First-principles data

crystal	symmetry	functional	remark	result
cubic Ru3Ge	Pm-3m, No. 221	rVV10	another spin order may be lower	total spin moment 1.75 μB per formula unit
tetragonal TiCoIrPt	P4_222, No. 93	r2SCAN+rVV10	another spin order may be lower	magnetic moment 1.86 μB/formula unit
monoclinic Ag8Cd3Ge4TaTe12Se4	Cm, No. 8	r2SCAN+rVV10	-	total magnetic moment per formula unit 0.00 Bohr magnetons
rhombohedral CoScO3	R3c, No. 161	r2SCAN+rVV10	-	magnetic moment 0.00 μB/formula unit
rhombohedral Hf2VSe6	R-3, No. 148	r2SCAN+D3(BJ)+SOC	another spin order may be lower	net magnetic moment 1.19 μB/formula unit
FeZn2	Cmcm	HISS	-	magnetic moment per formula unit 2.66 μB
monoclinic NaMn2N3	C2/m, No. 12	r2SCAN	the magnetic order is undecided	magnetic moment 0.00 μB per formula unit
orthorhombic SnIBr	Imma, No. 74	r2SCAN+rVV10	-	total magnetic moment 0.00 μB per formula unit
garnet-type Co3Al2Si3O12	-	r2SCANh	in its own antiferromagnetic order	total spin moment 0.00 μB/formula unit
orthorhombic CaZnNBr	Cmcm, No. 63	r2SCAN	-	magnetic moment 0.00 μB per formula unit
monoclinic PdPtGe2	P2_1/m, No. 11	r2SCAN	-	M_tot 0.00 μB per formula unit
tetragonal TlAgZn2Te4	I-42m, No. 121	r2SCAN+rVV10	-	magnetic moment per formula unit 0.00 μB